- Y2CS (space group R3m): GGA-PBEsol unit-cell volume (hexagonal axes, 12 atoms) 222.3 Å³, volume per atom 18.53 Å³